First-principles data

compound, symmetry, method, remark, result
Zr₄FeAl₂, Cmmm, DFT (r2SCAN), the magnetic order is undecided, total spin moment 0.00 μB/formula unit
Nb₅S₂, I4/mmm, rev-vdW-DF2, -, net moment per formula unit 0.00 μB
Rb2LiGaF6, P-3m1, DFT (r2SCAN), -, net magnetisation 0.00 μB per formula unit
BeFeF₅, Pnma, r2SCAN+U, -, total magnetic moment 0.00 μB per formula unit
K₂Cr₂AsS₃, R-3m, DFT (r2SCAN), -, magnetic moment 5.00 μB/formula unit
MgGeO₃, C2/m, DFT (r2SCAN), -, magnetic moment 0.00 μB/formula unit
Ti₂In₂N, R-3m, DFT (r2SCAN), -, net moment 0.00 μB/formula unit
Sr₂FeRuO₆, P2₁/c, r2SCAN+U, -, magnetic moment per formula unit 0.00 μB
Gd2Mo2O7, Fd-3m, r2SCANh, the magnetic order is undecided, total magnetic moment 18.00 μB per formula unit
BiHf₃Si₃BO₁₆, P-4m2, r2SCAN+rVV10, -, magnetic moment per formula unit 0.00 μB
AlB2-type CrB2, P6/mmm, SOGGA, -, net magnetisation 0.45 μB per formula unit
BaGa₂I₆, P4₂/m, r2SCAN+rVV10, -, net moment per formula unit 0.00 μB